First-principles data

crystal	space group	system	functional	remark	result
Ba<sub>3</sub>Mn<sub>2</sub>S<sub>6</sub>	I4/mmm, no. 139	in the ferromagnetic phase	PBEsol	-	DOS within ~0.4 eV of E<sub>F</sub> 0.306 states/eV per atom; spin polarization near the Fermi level 68.44 %; maximum local spin moment 3.489 μ_B
ScMnGe	P4/nmm, no. 129	substitutional Re impurity at the Mn site, substituted fraction x = 1/8	r²SCAN	-	DOS within ~0.4 eV of E<sub>F</sub> 0.662 states/eV per atom; spin polarization near the Fermi level -4.52 %; total spin moment m<sub>s</sub> of the cell 23.49 μ_B; maximum local spin moment 3.749 μ_B
TaNbN2	P-6	on the lattice of TaWN2	HSE06	-	DOS within ~0.4 eV of E<sub>F</sub> 0.106 states/eV per atom
HfTi5Nb2N8	I4/mmm	Fe substituting for Ti (site 1 of 2), 10% Fe	HSE06	doubtful: the cell isn't fully relaxed	DOS within ~0.4 eV of E<sub>F</sub> 0.342 states/eV per atom; spin polarization near the Fermi level -1.47 %; total spin moment m<sub>s</sub> of the cell 2.876 μ_B; maximum local spin moment 3.432 μ_B